Simulation summary

formula; symmetry; method; theoretical band gap, with any spin-orbit shift, less the depth of the self-trapped hole's level [eV]
In2LiK5NHS5; P-1; derived from HSE06, and from the study of self-trapping (r2SCAN+rVV10, with the carrier's self-interaction removed), with any spin-orbit correction; 1.71